Simulation summary

RbKS$_3$ (Cmc2$_1$) by DFT-PBEsol -> conventional cell volume (20 atoms) 550.9 Å³
antifluorite magnesium plumbide by optB88-vdW -> conventional cell volume (Z = 4) 326.0 Å³
GdTaO$_4$ (gadolinium tantalate) (P2/c) by PET-OMat-S (machine-learned potential) -> conventional cell volume (Z = 2) 155.7 Å³
CdZn3S4 (P-43m) by DFT-PBEsol -> conventional cell volume 163.9 Å³, number of formula units Z 1, volume per atom 20.49 Å³
19H-silicon carbide by DFT-PBE -> conventional cell volume (Z = 19) 398.8 Å³
ZnPt2In (Pmm2) by hybrid DFT (HSE06) -> conventional cell volume (Z = 1) 64.37 Å³, volume per atom 16.09 Å³
TlF (thallium(I) fluoride) (Pbcm) by r2SCAN+rVV10 -> conventional cell volume 163.6 Å³, number of atoms in the cell 8, volume per atom 20.45 Å³
Ni$_4$N (tetranickel nitride) (P-43m) by DFT (LDA) -> conventional cell volume (Z = 1) 49.79 Å³, volume per atom 9.958 Å³